Calculated properties

- TaS3 (space group P21/m): r²SCAN+rVV10 mean net atomic charge of Ta from Bader analysis 2.12 e, mean net atomic charge of S from Bader analysis -0.71 e
- TiO2-II: DFT (r2SCAN) mean net atomic charge of Ti from Bader analysis 2.37 e, mean net atomic charge of O from Bader analysis -1.18 e
- Ru2TaY (space group Fm-3m): DFT (r2SCAN) mean net atomic charge of Y from Bader analysis 1.56 e, mean net atomic charge of Ta from Bader analysis 1.04 e, mean net atomic charge of Ru from Bader analysis -1.30 e
- Ni3Ti5 (space group I4/mcm): DFT (r2SCAN) mean net atomic charge of Ti from Bader analysis 1.07 e, mean net atomic charge of Ni from Bader analysis -1.79 e